Simulation summary

r2SCAN+SOC run on Ni14IrZn (Amm2) finished: anisotropy field Ba = 1.2 T, magnetic hardness parameter κ = 0.95, theoretical limit of the magnetic energy product (BH)_max = 92 kJ/m³, magnetization due to electron spin = 0.68 T